Simulation summary

At the DFT-r2SCAN level, cubic Pr2Zr2O7 (Fd-3m, no. 227) shows a heat capacity C_v at 50 K of 41 J/(mol K), a heat capacity C_v at 100 K of 100 J/(mol K), a heat capacity C_v at 200 K of 180 J/(mol K), a heat capacity C_v at 298 K of 220 J/(mol K), a heat capacity C_v at 600 K of 258 J/(mol K) and a heat capacity C_v at 1000 K of 268 J/(mol K).
According to DFT-r2SCAN, hexagonal Ca3GaN3 (P63/m, no. 176) has a heat capacity C_v at 50 K of 17.5 J/(mol K), a heat capacity C_v at 100 K of 62.3 J/(mol K), a heat capacity C_v at 200 K of 118.3 J/(mol K), a heat capacity C_v at 298 K of 142.8 J/(mol K), a heat capacity C_v at 600 K of 165.2 J/(mol K) and a heat capacity C_v at 1000 K of 170.8 J/(mol K).
At the r2SCAN+rVV10 level, orthorhombic Rb2SnAs2 (Ibam, no. 72) shows a heat capacity C_v at 50 K of 69.5 J/(mol K), a heat capacity C_v at 100 K of 101.0 J/(mol K), a heat capacity C_v at 200 K of 117.5 J/(mol K), a heat capacity C_v at 298 K of 121.0 J/(mol K), a heat capacity C_v at 600 K of 124.0 J/(mol K) and a heat capacity C_v at 1000 K of 124.5 J/(mol K).
According to r2SCAN+U, rhombohedral SrMn(SO4)2 (R-3, no. 148) has a heat capacity C_v at 50 K of 44 J/(mol K), a heat capacity C_v at 100 K of 102 J/(mol K), a heat capacity C_v at 200 K of 162 J/(mol K), a heat capacity C_v at 298 K of 199 J/(mol K), a heat capacity C_v at 600 K of 258 J/(mol K) and a heat capacity C_v at 1000 K of 282 J/(mol K).
According to r2SCAN+U, manganoblödite (Na2Mn(SO4)2·4H2O) has a heat capacity C_v at 50 K of 72 J/(mol K), a heat capacity C_v at 100 K of 168 J/(mol K), a heat capacity C_v at 200 K of 278 J/(mol K), a heat capacity C_v at 298 K of 352 J/(mol K), a heat capacity C_v at 600 K of 468 J/(mol K) and a heat capacity C_v at 1000 K of 530 J/(mol K).
According to DFT-r2SCAN, cubic Pd3In (Pm-3m, no. 221) has a heat capacity C_v at 50 K of 40.4 J/(mol K), a heat capacity C_v at 100 K of 75.6 J/(mol K), a heat capacity C_v at 200 K of 92.8 J/(mol K), a heat capacity C_v at 298 K of 96.4 J/(mol K), a heat capacity C_v at 600 K of 98.8 J/(mol K) and a heat capacity C_v at 1000 K of 99.6 J/(mol K).
According to DFT-r2SCAN, SiN2 (Pa-3) has a heat capacity C_v at 50 K of 0.3 J/(mol K), a heat capacity C_v at 100 K of 2.7 J/(mol K), a heat capacity C_v at 200 K of 18.3 J/(mol K), a heat capacity C_v at 298 K of 34.8 J/(mol K), a heat capacity C_v at 600 K of 60.0 J/(mol K) and a heat capacity C_v at 1000 K of 69.0 J/(mol K).
According to DFT-r2SCAN, L12 MgAg3 (Pm-3m) has a heat capacity C_v at 50 K of 43.6 J/(mol K), a heat capacity C_v at 100 K of 75.2 J/(mol K), a heat capacity C_v at 200 K of 92.0 J/(mol K), a heat capacity C_v at 298 K of 96.0 J/(mol K), a heat capacity C_v at 600 K of 98.8 J/(mol K) and a heat capacity C_v at 1000 K of 99.6 J/(mol K).
At the DFT-r2SCAN level, Ba2AgScO4 (P4/mmm) shows a heat capacity C_v at 50 K of 52.0 J/(mol K), a heat capacity C_v at 100 K of 100.8 J/(mol K), a heat capacity C_v at 200 K of 149.6 J/(mol K), a heat capacity C_v at 298 K of 171.2 J/(mol K), a heat capacity C_v at 600 K of 191.2 J/(mol K) and a heat capacity C_v at 1000 K of 196.0 J/(mol K).
At the DFT-r2SCAN level, rhombohedral MgTi4(PO4)6 (R-3, no. 148) shows a heat capacity C_v at 50 K of 66 J/(mol K), a heat capacity C_v at 100 K of 203 J/(mol K), a heat capacity C_v at 200 K of 424 J/(mol K), a heat capacity C_v at 298 K of 556 J/(mol K), a heat capacity C_v at 600 K of 749 J/(mol K) and a heat capacity C_v at 1000 K of 822 J/(mol K).
According to DFT-r2SCAN, BaIrIn2 (Cmcm) has a heat capacity C_v at 50 K of 55.2 J/(mol K), a heat capacity C_v at 100 K of 84.0 J/(mol K), a heat capacity C_v at 200 K of 95.2 J/(mol K), a heat capacity C_v at 298 K of 97.6 J/(mol K), a heat capacity C_v at 600 K of 99.2 J/(mol K) and a heat capacity C_v at 1000 K of 99.6 J/(mol K).
At the r2SCAN+rVV10 level, Cs4SnBr6 (R-3c) shows a heat capacity C_v at 50 K of 198 J/(mol K), a heat capacity C_v at 100 K of 251 J/(mol K), a heat capacity C_v at 200 K of 268 J/(mol K), a heat capacity C_v at 298 K of 272 J/(mol K), a heat capacity C_v at 600 K of 274 J/(mol K) and a heat capacity C_v at 1000 K of 274 J/(mol K).